DFT results

We ran r²SCAN on Zn₂Ti₃Hf in P4/mmm and found that its states at the Fermi level per eV per atom of its element (Hf 5d) is 0.40, its states at the Fermi level per eV per atom of its element (Ti 3d) is 1.26 and its states at the Fermi level per eV per atom of its element (Zn 3d) is 0.013.